Calculations on R-3 MgTiO3(01-12) on I41/amd SrCu2O2(100) with r2SCAN+rVV10 yield a work of separation of 1.81 J/m², a shortest distance across of 1.87 Å and an interface dipole of 0.964 eV.
Calculations on the TmAu (110) [Pm-3m]/HfZrO4 (001) [P-1] [baddeleyite (001)] interface with r2SCAN+rVV10 (remark: this method failed a lab check: work of separation) yield a work of separation of 2.09 J/m².